DFT results

Sn2LaKO6 (space group Fm-3m) was studied in r2SCAN meta-GGA, where its unit cell volume (40 atoms) equals 531.8 Å³ and its volume per atom equals 13.30 Å³.

Within r2SCAN+rVV10, NaLi3Be2S4 (space group Cm) is found to have a unit cell volume of 311.2 Å³ and a number of formula units Z of 2.

Within r2SCAN meta-GGA, ZnAu2SiS4 (space group I-42m) is found to have a unit cell volume (Z = 2) of 327.0 Å³ and a volume per atom of 20.44 Å³.

Mg2SiGeO6 (space group R3) was studied in DFT (PBE), where its unit cell volume (hexagonal axes) equals 284.6 Å³ and its number of atoms in the cell equals 30.

Within r2SCAN+rVV10, C3H5I5NNb (space group Pna21) is found to have a unit cell volume (60 atoms) of 1418 Å³.

A15 GaCr3 was studied in r2SCAN-L, where its unit cell volume (8 atoms) equals 95.68 Å³.

Within r2SCAN meta-GGA, MgSc3As4 (space group Pm-3m) is found to have a unit cell volume (Z = 1) of 165.1 Å³ and a volume per atom of 20.64 Å³.

Within DFT (PBEsol), Hg4Zn2Se5Te (space group P3m1) is found to have a unit cell volume (12 atoms) of 330.3 Å³ and a volume per atom of 27.53 Å³.

Within r2SCAN-L, NbK3Se4 (space group I-43m) is found to have a unit cell volume (Z = 2) of 511.9 Å³ and a volume per atom of 31.99 Å³.

Lu2ZrO5 (space group C2/c) was studied in SevenNet-l3i5 (machine-learned potential), where its unit cell volume (Z = 4) equals 446.1 Å³.

C14 Cr2Ti was studied in r2SCAN meta-GGA, where its unit cell volume equals 158.9 Å³, its number of formula units Z equals 4 and its volume per atom equals 13.24 Å³.

Within DFT (PBE), LuAlO3 (space group P63/mmc) is found to have a unit cell volume (10 atoms) of 116.5 Å³.

As3Se2S (space group P-3m1) was studied in DFT (PBEsol), where its unit cell volume equals 119.9 Å³ and its number of formula units Z equals 1.

Sr2Rh4CuSn3 (space group P-4m2) was studied in r2SCAN meta-GGA, where its unit cell volume equals 211.5 Å³ and its number of formula units Z equals 1.

Within r2SCAN meta-GGA, BiNb4Zr4Sb3 (space group Amm2) is found to have a unit cell volume (24 atoms) of 516.0 Å³ and a volume per atom of 21.50 Å³.

BaScSn (space group P4/nmm) was studied in r2SCAN meta-GGA, where its unit cell volume equals 205.4 Å³, its number of formula units Z equals 2 and its volume per atom equals 34.23 Å³.

InGa4N5 (space group R-3m) was studied in PET-OMat-S (machine-learned potential), where its unit cell volume (hexagonal axes) equals 312.8 Å³, its number of atoms in the cell equals 30 and its volume per atom equals 10.43 Å³.

Within DFT-LDA, TaZr2MoP4 (space group Pmm2) is found to have a unit cell volume of 129.8 Å³ and a number of formula units Z of 1.

Within DFT (PBEsol), diamond cubic Si (space group Fd-3m) is found to have a unit cell volume of 161.0 Å³ and a number of atoms in the cell of 8.

SnSeTe (space group P1) was studied in r2SCAN+D3(BJ), where its unit cell volume (Z = 2) equals 203.9 Å³ and its volume per atom equals 33.99 Å³.

Within r2SCAN+D3(BJ), PdSnS4 (space group C2/m) is found to have a unit cell volume (Z = 2) of 246.3 Å³.

TcKSe4 (space group I4_1/a) was studied in r2SCAN meta-GGA, where its unit cell volume (Z = 4) equals 776.2 Å³ and its volume per atom equals 32.34 Å³.

Sn7InNi4 (space group P-43m) was studied in MACE-MPA-0 (machine-learned potential), where its unit cell volume (12 atoms) equals 248.4 Å³.

Al2Ga3Ag (space group C2/m) was studied in r2SCAN meta-GGA, where its unit cell volume equals 418.6 Å³ and its number of formula units Z equals 4.

B2NP (space group P3m1) was studied in DFT (PBEsol), where its unit cell volume (Z = 1) equals 34.75 Å³.

MoAlC (space group P4/nmm) was studied in r2SCAN meta-GGA, where its unit cell volume equals 75.39 Å³ and its number of atoms in the cell equals 6.

Within AM05, AgK3Rb2O2Te (space group Pmm2) is found to have a unit cell volume (9 atoms) of 286.6 Å³ and a volume per atom of 31.84 Å³.

2H-AgInO2 (space group P63/mmc) was studied in DFT-LDA, where its unit cell volume (8 atoms) equals 112.8 Å³.

Within r2SCAN meta-GGA, Zr5Ga2Si (space group I4/mcm) is found to have a unit cell volume (Z = 4) of 639.7 Å³ and a volume per atom of 19.99 Å³.

Within r2SCAN meta-GGA, Bi4PtPd2 (space group R-3m) is found to have a unit cell volume (hexagonal axes, 21 atoms) of 510.1 Å³ and a volume per atom of 24.29 Å³.

CaTi2O5 (space group Cmmm) was studied in HSE06 hybrid DFT, where its unit cell volume equals 178.2 Å³ and its number of atoms in the cell equals 16.

Within r2SCAN+U, MnBO3 (space group C2/c) is found to have a unit cell volume of 183.0 Å³ and a number of formula units Z of 4.